Computed values

Q: What does a learned potential give for Zr6RuSn2 (P-62m)?
A: The energy difference E_alt − E_crystal for the most stable alternative structure found by a search (both relaxed solely with a machine-learning potential) is 87 meV/atom.